Compound, Symmetry, Functional, Result
Hf₃SSe₅, P3m1, DFT-LDA, conventional cell volume (9 atoms) 206.0 Å³
CuTaS₃, Pnma, SevenNet-0 (machine-learned potential), conventional cell volume (Z = 4) 404.1 Å³; volume per atom 20.21 Å³
SrCa3Zr4O12, P-42m, DFT (PBEsol), conventional cell volume 262.5 Å³; number of formula units Z 1
InGa₃N₄, P3m1, DFT (PBEsol), conventional cell volume 98.72 Å³; number of formula units Z 1
Cd5STe2Se2, P1, HISS, conventional cell volume 300.7 Å³; number of atoms in the cell 10
Rb2CoVS4, Fddd, r2SCAN+rVV10, conventional cell volume (Z = 8) 1658 Å³
Co₆Ir, R-3, r2SCAN meta-GGA, "conventional cell volume (hexagonal axes, Z = 3) 242.3 Å³"
PbZnNCl, P3m1, rev-vdW-DF2, conventional cell volume (4 atoms) 90.95 Å³
calcium dichloride, P-62m, r2SCAN+rVV10, conventional cell volume (9 atoms) 199.4 Å³; volume per atom 22.16 Å³
D019 Co3Pt, P63/mmc, r2SCAN meta-GGA, conventional cell volume (Z = 2) 95.92 Å³; volume per atom 11.99 Å³
BaSrHfTiO₆, Cm, r2SCAN meta-GGA, conventional cell volume 264.5 Å³; number of formula units Z 2; volume per atom 13.22 Å³
Sr₂CdSb₂, Cmc2₁, r2SCAN meta-GGA, conventional cell volume (20 atoms) 682.1 Å³
Ga₃Al₂As₄Sb, Imm2, DFT (PBEsol), conventional cell volume (20 atoms) 477.8 Å³
CaPb₂O₂Br₂, C2/m, r2SCAN meta-GGA, conventional cell volume (Z = 2) 347.8 Å³
RbY₂AgS₄, P-6m2, BEEF-vdW, conventional cell volume (Z = 1) 201.9 Å³
CaSrMgMoO₆, F-43m, r2SCAN meta-GGA, conventional cell volume (Z = 4) 480.8 Å³
SrRuGe₃, I4mm, r2SCAN meta-GGA, conventional cell volume 202.8 Å³; number of formula units Z 2
Cu₂InGaS₄, I-4, PET-OMat-S (machine-learned potential), conventional cell volume 326.2 Å³; number of formula units Z 2
IrSnBi3Br2, Cm, DFT (PBE), conventional cell volume 994.8 Å³; number of formula units Z 4; volume per atom 35.53 Å³
LaPtCu₂Ga₂, Cmmm, r2SCAN meta-GGA, conventional cell volume 207.0 Å³; number of atoms in the cell 12; volume per atom 17.25 Å³
HfMoSe₄, P-3m1, r2SCAN+rVV10, conventional cell volume 271.9 Å³; number of atoms in the cell 12
hexagonal niobium diboride, -, DFT (PBEsol), conventional cell volume (3 atoms) 27.34 Å³; volume per atom 9.113 Å³
CsRb3Au7Sn2, R3m, PET-OMat-S (machine-learned potential), "conventional cell volume (hexagonal axes, 39 atoms) 1253 Å³"
Zn2CrS4, P1, r2SCAN+rVV10, conventional cell volume (Z = 11) 1438 Å³
AgCdCl₃, C2/m, PBEsol+D3(BJ), conventional cell volume 454.9 Å³; number of atoms in the cell 20
Y₂InN₃, C2/c, DFT (PBE), conventional cell volume 341.7 Å³; number of atoms in the cell 24
Ge2SnTe2S2, Cm, PET-OMAD-S (machine-learned potential), conventional cell volume (Z = 2) 348.1 Å³
TaAl, Cmmm, OFR2, conventional cell volume 65.46 Å³; number of atoms in the cell 4; volume per atom 16.36 Å³
A15 Nb₃Sb, -, r2SCAN meta-GGA, conventional cell volume (8 atoms) 147.3 Å³; volume per atom 18.41 Å³
AsGaSe2Te, Cm, rev-vdW-DF2, conventional cell volume 487.1 Å³; number of formula units Z 4
CaSn₂S₄, Ama2, r2SCAN+rVV10, conventional cell volume (28 atoms) 681.5 Å³
AgCd₂Ga, R3m, r2SCAN meta-GGA, conventional cell volume (hexagonal axes) 232.9 Å³; number of atoms in the cell 12